First-principles data

LaY$_{5}$S$_{6}$ (C2/m)
functional: r²SCAN
mean Bader charge (La): 1.47 e
mean Bader charge (Y): 1.74 e
mean Bader charge (S): -1.70 e

LaYScAlO$_{6}$ (P$\bar{1}$)
functional: evGW0
calculated band gap: 8.10 eV

Mn$_{2}$S$_{3}$ (manganese(III) sulfide) (C2/m)
functional: r²SCAN
magnetisation: 1.00 T
spin polarisation at Fermi level: 100 %

CaHg$_{4}$F$_{10}$ (I4/m)
functional: r2SCAN + spin-orbit coupling
r2SCAN gap with the coupling: 1.83 eV

La2Ga2Al (C2/m)
functional: r²SCAN
volume: 25.2 Å³ per atom

TiW (Fd$\bar{3}$m), Mn at infinite dilution
functional: r²SCAN
remark: it replaces Ti
heat of solution at saturation: 0.21 eV
change of volume: -3.8 Å³ per solute atom
solute moment: -3.2 μB

LuVBi$_{2}$ (P3m1)
functional: r2SCAN+rVV10
net magnetic moment: 0.04 μB per atom

Al2HfO5 (Cmcm)
functional: r²SCAN
bulk modulus: 178 GPa

Ba$_{2}$HfTiN$_{4}$ (P4mm)
functional: r2SCAN shifted to the HSE06 gap
calculated onset above band gap: 0.02 eV
onset of direct absorption at 10 per μm: 2.91 eV
direct absorption at 589 nm: 4.8 per μm
efficiency of an ideal solar cell 0.5 μm thick by direct absorption: 22.6 %

Lu2Cr6MoN9 (R-3)
functional: HSE
calculated band gap: 2.03 eV

amorphous Al62Si29Hf9 oxide
functional: r²SCAN
remark: a learned potential made the glass
static dielectric constant: 7.258

AgAlSeS (Pna2$_{1}$), aluminum-site beryllium (BeAl)
functional: r2SCAN+rVV10, against HSE06's band edges
dopant acceptor level above the valence-band top: 0.56 eV
defect's deepest level, from the nearer band edge: 0.56 eV

TaSi$_{5}$C$_{6}$ (P$\bar{4}$m2)
functional: r²SCAN
elastic constant C33: 380.3 GPa
elastic constant C44: 146.3 GPa
Poisson's ratio (Hill average): 0.243
longitudinal speed of sound in a polycrystal: 9.004 km/s
transverse speed of sound in a polycrystal: 5.247 km/s
elastic Debye temperature: 779.3 K

SrAgScTe3 (Pnma)
functional: r2SCAN+rVV10
field gradient Vzz (Ag): 1.02 ×10²¹ V/m²
field gradient's asymmetry (Ag): 0.08
field gradient Vzz (Sr): 2.46 ×10²¹ V/m²
field gradient's asymmetry (Sr): 0.81
quadrupole coupling size (Sr): 18.2 MHz
highest NQR line (Sr): 2.86 MHz

ilmenite-type ZnTiO3 (R-3), (10-14) surface
functional: r²SCAN
surface energy: 0.91 J/m²

CuBe$_{2}$GaS$_{4}$ (I$\bar{4}$2m)
functional: r²SCAN
remark: without LO-TO splitting
highest zone-center phonon frequency: 557 cm⁻¹

Ho$_{4}$BS$_{3}$ (Cmmm)
functional: r²SCAN
excess of the states just below the Fermi level over those just above: -1.2 %
density of states on the side that has fewer: 0.27 per eV per atom

ScZrPd$_{2}$Sn$_{2}$ (R3m)
functional: r²SCAN
states at the Fermi level: 0.47 per eV per atom

RaAc$_{2}$MnS$_{5}$ (I4/mcm)
functional: r2SCAN+rVV10
mean spins with what they induce (Mn): 5 μB

Pd3CuIn2 (P4/mmm)
functional: r²SCAN
formation energy: -0.44 eV per atom

Mg$_{7}$In$_{2}$ (P$\bar{3}$1m)
functional: r²SCAN
remark: metallic, and in good metals electrons carry most of the heat
bulk over shear modulus: 2.19
longitudinal sound speed: 4.61 km/s
transverse sound speed: 2.46 km/s
mean sound speed: 2.74 km/s
Debye temperature: 288 K
minimum lattice thermal conductivity: 0.66 W/(m K)

Ac$_{2}$Al$_{2}$Ge (Cmcm)
functional: r²SCAN
nearest neighbours (Al–Al): 2.62 Å
nearest neighbours (Al–Ge): 2.62 Å
nearest neighbours (Ac–Ge): 3.34 Å
nearest neighbours (Ac–Al): 3.38 Å

Fr2AgAlCl6 (Fm-3m)
functional: r2SCAN+rVV10
field gradient Vzz (Fr): 0.00 ×10²¹ V/m²
field gradient Vzz (Ag): 0.00 ×10²¹ V/m²
field gradient Vzz (Al): 0.00 ×10²¹ V/m²
field gradient Vzz (Cl): 14.0 ×10²¹ V/m²
field gradient's asymmetry (Cl): 0.00
quadrupole coupling size (Cl): 27.7 MHz

Y$_{12}$Ni$_{5}$In (Immm)
functional: r²SCAN
interband ε2 (3 eV): 12
interband ε2 (5 eV): 5.8

C$_{18}$H$_{22}$NiO$_{14}$ (P$\bar{1}$)
functional: r2SCAN+rVV10
hole mass (along a): 19 m_e

Nd$_{2}$GeSe (P4/mmm)
functional: r2SCAN+rVV10
density: 6.73 g/cm³
energy above competing phases: -11 meV/atom
states at Fermi level: 0.21 per eV per atom

Na$_{3}$Eu$_{3}$GaSb$_{4}$ (P6$_{3}$mc)
functional: r2SCAN+rVV10
field gradient Vzz (Na): -0.98 ×10²¹ V/m²
field gradient's asymmetry (Na): 0.66
quadrupole coupling size (Na): 2.46 MHz
highest NQR line (Na): 1.32 MHz
field gradient Vzz (Eu): 4.31 ×10²¹ V/m²
field gradient's asymmetry (Eu): 0.76

K$_{3}$Sc$_{2}$NpTe$_{6}$ (C2/m)
functional: r2SCAN+rVV10
electrons per atom (filled shells, K 3p): 6.0
band centre from the valence band top (filled shells, K 3p): -14.36 eV
electrons per atom (filled shells, Sc 3d): 1.6
band centre from the valence band top (filled shells, Sc 3d): -2.29 eV
electrons per atom (filled shells, Np 6d): 2.0
electrons per atom (filled shells, Np 5f): 4.2

Ni$_{4}$CuSb (C2/m)
functional: r²SCAN
states at the Fermi level per eV per atom of its element (Ni 3d): 0.72
states at the Fermi level per eV per atom of its element (Cu 3d): 0.15
states at the Fermi level per eV per atom of its element (Sb 5s): 0.081
states at the Fermi level per eV per atom of its element (Sb 5p): 0.28

RbIn$_{4}$I$_{5}$ (I4/m)
functional: GGA-PBEsol
lowest optical phonon at the zone centre (negative if imaginary): 18.66 cm⁻¹
mean electronic relative permittivity: 6.822
long-wavelength refractive index (mean over directions): 2.612

C$_{7}$H$_{12}$O$_{10}$PbS (P$\bar{1}$)
functional: r2SCAN+rVV10
bulk modulus: 32 GPa

Co$_{3}$Ni$_{5}$ (Pmm2), neutral nickel vacancy (VNi) (site 3 of 5), 32-atom simulation cell, Co-rich chemical potentials
functional: r²SCAN
formation energy: 1.52 eV